Simulation summary

Calculations on holes in Mg6SSe5 (C2/m, No. 12) with HSE06+SOC yield a Seebeck coefficient at 900 K (doping 1e+18 per cm³) of 728 μV/K, a Seebeck coefficient at 900 K (doping 1e+19 per cm³) of 530 μV/K, a Seebeck coefficient at 900 K (doping 1e+20 per cm³) of 335 μV/K and a Seebeck coefficient at 900 K (doping 1e+21 per cm³) of 155 μV/K. Calculations on holes in Ba4Zr3S10 (I4/mmm) with r²SCAN+SOC (remark: The undoped crystal's own electrons and holes change the coefficient by 10 μV/K or more up to 10¹⁸ per cm³ at 600 K and up to 10¹⁹ at 900 K, and the second set's often at heavier doping and lower temperature too. Those values, of which some even have their sign reversed, hang on the gap, and on giving electrons and holes the same relaxation time. r2SCAN usually makes a gap too narrow. HSE06 gives these bands a gap of 1.18 eV) yield a Seebeck coefficient at 900 K (doping 1e+18 per cm³) of -266 μV/K, a Seebeck coefficient at 900 K (doping 1e+19 per cm³) of 349 μV/K, a Seebeck coefficient at 900 K (doping 1e+20 per cm³) of 372 μV/K and a Seebeck coefficient at 900 K (doping 1e+21 per cm³) of 176 μV/K.